r2SCAN gives monoclinic KHfO(AsO4) [C2/c] an absolute value of the nuclear quadrupole coupling constant of hafnium of 4681 MHz, a frequency of the uppermost Hf NQR line of 982 MHz, a principal component of the electric field gradient at the arsenic site of -1.52 ×10²¹ V/m², a quadrupole asymmetry parameter for arsenic of 0.39, an absolute value of the nuclear quadrupole coupling constant of arsenic of 11.4 MHz and a frequency of the uppermost As NQR line of 5.84 MHz.
r²SCAN+U predicts that hexagonal BaMn(CO3)F2 [P6_3/m] has an absolute value of the nuclear quadrupole coupling constant of oxygen of 6.91 MHz, a frequency of the uppermost O NQR line of 1.91 MHz, a principal component of the electric field gradient at the fluorine site of 3.02 ×10²¹ V/m² and a quadrupole asymmetry parameter for fluorine of 0.00.
r2SCAN gives Ni2TaIn [P4/mmm] an absolute value of the nuclear quadrupole coupling constant of tantalum of 1037 MHz, a frequency of the uppermost Ta NQR line of 222 MHz, a principal component of the electric field gradient at the indium site of -15.3 ×10²¹ V/m², a quadrupole asymmetry parameter for indium of 0.00, an absolute value of the nuclear quadrupole coupling constant of indium of 285 MHz and a frequency of the uppermost In NQR line of 47.5 MHz.
r2SCAN predicts that hexagonal Ti2VNi12Al [P-6m2] has an absolute value of the nuclear quadrupole coupling constant of vanadium of 1.76 MHz, a frequency of the uppermost V NQR line of 0.377 MHz, a principal component of the electric field gradient at the aluminum site of 0.39 ×10²¹ V/m², a quadrupole asymmetry parameter for aluminum of 0.00, an absolute value of the nuclear quadrupole coupling constant of aluminum of 1.39 MHz and a frequency of the uppermost Al NQR line of 0.418 MHz.
r²SCAN+rVV10 predicts that rhombohedral Cs3LiNp3Se8 [R-3m] has an absolute value of the nuclear quadrupole coupling constant of lithium of 0.023 MHz and a frequency of the uppermost Li NQR line of 0.012 MHz.
r2SCAN predicts that monoclinic Mg2AlGe [P2_1/m] has an absolute value of the nuclear quadrupole coupling constant of germanium of 12.7 MHz and a frequency of the uppermost Ge NQR line of 2.10 MHz.
r²SCAN+U predicts that Ca2MnO4 [Pbam] has an absolute value of the nuclear quadrupole coupling constant of manganese of 73.9 MHz and a frequency of the uppermost Mn NQR line of 21.7 MHz.
r2SCAN predicts that Ni2PdGa3 [P4/mmm] has an absolute value of the nuclear quadrupole coupling constant of palladium of 55.6 MHz and a frequency of the uppermost Pd NQR line of 16.7 MHz.